First-principles data

Within r2SCAN+rVV10, BiSiSe3 (0001) (No. 148) (3 Se termination above Si) is found to have an outer atoms move out from slab middle (Se) of 0.01 Å.